We ran r2SCAN on AuCrS2 [R-3m, #166] and found that its phonon entropy at 50 K is 18.8 J/(mol K), its phonon entropy at 100 K is 42.8 J/(mol K), its phonon entropy at 200 K is 86.0 J/(mol K), its phonon entropy at 298 K is 119.2 J/(mol K), its phonon entropy at 600 K is 184.4 J/(mol K) and its phonon entropy at 1000 K is 234.0 J/(mol K).
When CaBiF6 [R-3] is calculated with r2SCAN, the phonon entropy at 50 K is 37.6 J/(mol K), the phonon entropy at 100 K is 95.2 J/(mol K), the phonon entropy at 200 K is 188.0 J/(mol K), the phonon entropy at 298 K is 255.2 J/(mol K), the phonon entropy at 600 K is 385.6 J/(mol K) and the phonon entropy at 1000 K is 485.6 J/(mol K).
We ran r2SCAN+rVV10 on Na2Cd3Br8 [C2/m, #12] and found that its phonon entropy at 50 K is 117 J/(mol K), its phonon entropy at 100 K is 269 J/(mol K), its phonon entropy at 200 K is 469 J/(mol K), its phonon entropy at 298 K is 593 J/(mol K), its phonon entropy at 600 K is 816 J/(mol K) and its phonon entropy at 1000 K is 982 J/(mol K).
When Cs2LiAsO4 [Cmc21, #36] is calculated with r2SCAN, the phonon entropy at 50 K is 38.4 J/(mol K), the phonon entropy at 100 K is 91.2 J/(mol K), the phonon entropy at 200 K is 169.6 J/(mol K), the phonon entropy at 298 K is 228.8 J/(mol K), the phonon entropy at 600 K is 350.4 J/(mol K) and the phonon entropy at 1000 K is 448.0 J/(mol K).
When tolbachite (CuCl2) [C2/m] is calculated with r2SCAN+rVV10, the phonon entropy at 50 K is 13.5 J/(mol K), the phonon entropy at 100 K is 37.2 J/(mol K), the phonon entropy at 200 K is 75.6 J/(mol K), the phonon entropy at 298 K is 102.3 J/(mol K), the phonon entropy at 600 K is 152.7 J/(mol K) and the phonon entropy at 1000 K is 190.5 J/(mol K). In experiments on it, the standard entropy is 108 J/(mol K) (monoclinic).
When BaIn2Se4 [I422, #97] is calculated with r2SCAN+rVV10, the phonon entropy at 50 K is 55.3 J/(mol K), the phonon entropy at 100 K is 130.2 J/(mol K), the phonon entropy at 200 K is 233.1 J/(mol K), the phonon entropy at 298 K is 298.9 J/(mol K), the phonon entropy at 600 K is 418.6 J/(mol K) and the phonon entropy at 1000 K is 507.5 J/(mol K).
When CdZnS2 [Pna21, #33] is calculated with r2SCAN, the phonon entropy at 50 K is 18.4 J/(mol K), the phonon entropy at 100 K is 47.2 J/(mol K), the phonon entropy at 200 K is 96.4 J/(mol K), the phonon entropy at 298 K is 131.2 J/(mol K), the phonon entropy at 600 K is 197.6 J/(mol K) and the phonon entropy at 1000 K is 248.0 J/(mol K).
We ran r2SCAN on VNiP [Pnma] and found that its phonon entropy at 50 K is 2.1 J/(mol K), its phonon entropy at 100 K is 14.1 J/(mol K), its phonon entropy at 200 K is 43.8 J/(mol K), its phonon entropy at 298 K is 68.1 J/(mol K), its phonon entropy at 600 K is 116.7 J/(mol K) and its phonon entropy at 1000 K is 153.9 J/(mol K).
When NiRhAs [P4/nmm, #129] is calculated with r2SCAN, the phonon entropy at 50 K is 7.2 J/(mol K), the phonon entropy at 100 K is 28.5 J/(mol K), the phonon entropy at 200 K is 67.2 J/(mol K), the phonon entropy at 298 K is 93.9 J/(mol K), the phonon entropy at 600 K is 144.3 J/(mol K) and the phonon entropy at 1000 K is 182.1 J/(mol K).
When Ba3Lu4O9 [R32, #155] is calculated with r2SCAN, the phonon entropy at 50 K is 58 J/(mol K), the phonon entropy at 100 K is 158 J/(mol K), the phonon entropy at 200 K is 330 J/(mol K), the phonon entropy at 298 K is 458 J/(mol K), the phonon entropy at 600 K is 712 J/(mol K) and the phonon entropy at 1000 K is 910 J/(mol K).
We ran r2SCAN+rVV10 on RbErZnTe3 [Cmcm, #63] and found that its phonon entropy at 50 K is 54.6 J/(mol K), its phonon entropy at 100 K is 127.8 J/(mol K), its phonon entropy at 200 K is 222.0 J/(mol K), its phonon entropy at 298 K is 279.6 J/(mol K), its phonon entropy at 600 K is 382.8 J/(mol K) and its phonon entropy at 1000 K is 459.0 J/(mol K).
We ran r2SCAN on Na2Cu3Ge4O12 [P-1, #2] and found that its phonon entropy at 50 K is 32 J/(mol K), its phonon entropy at 100 K is 113 J/(mol K), its phonon entropy at 200 K is 284 J/(mol K), its phonon entropy at 298 K is 426 J/(mol K), its phonon entropy at 600 K is 735 J/(mol K) and its phonon entropy at 1000 K is 989 J/(mol K).